{"compound": "Hf3Zr3C4N2", "space_group": "P-3m1", "system": "neutral Zr vacancy (next to 3 C and 3 N), 36-atom cell", "method": "HSEsol", "density of states N(E) averaged over approximately E_F ± 0.4 eV [states/eV per atom]": 0.107}
{"compound": "Heusler Co2FeGa", "method": "r²SCAN", "bulk modulus [GPa]": 203}
{"compound": "Ba3MnSb2O9", "space_group": "C2/c, no. 15", "method": "r²SCAN+U", "slope of E_g versus pressure [meV/GPa]": -27.6, "calculated band-gap deformation potential dE_g/d ln V [eV]": 3.01, "calculated derivative of the smallest direct gap with respect to ln V [eV]": 3.01, "d ln μ/d ln V of the magnetic moment μ": 0.06, "bulk modulus (K) [GPa]": 109}
{"compound": "KRuAsO6", "space_group": "P312", "method": "r²SCAN", "effective mass of conduction electrons within the a–b plane [m₀]": 2.4, "electron effective mass along c [m₀]": 5.9}
{"compound": "Sr2CuO2Se", "space_group": "P4/mmm, no. 123", "method": "r²SCAN", "total magnetic moment per atom [Bohr magnetons per atom]": 0.00}
{"compound": "ordered HfS1.25Se0.75", "space_group": "P3m1, no. 156", "system": "Sc dopant on a Hf site (site 2 of 4), 1 in 12", "method": "OFR2", "remark": "doubtful: it includes the strain energy of another functional's geometry", "substitutional energy [eV]": 0.41}
{"compound": "TiSbO2(CO3)", "space_group": "P21/m, no. 11", "method": "r²SCAN+U+rVV10", "total magnetic moment per atom [Bohr magnetons per atom]": 0.00}
{"compound": "Ge34As10Se30Te26 glass", "method": "r²SCAN+rVV10", "remark": "a learned potential made the glass; this method failed its lab check; its conductivities tend to be low", "AF thermal conductivity at 100 K [W/mK]": 0.134, "AF thermal conductivity at 150 K [W/mK]": 0.141, "AF thermal conductivity at 200 K [W/mK]": 0.144, "AF thermal conductivity at 250 K [W/mK]": 0.146, "AF thermal conductivity at 400 K [W/mK]": 0.148, "AF thermal conductivity at 500 K [W/mK]": 0.148}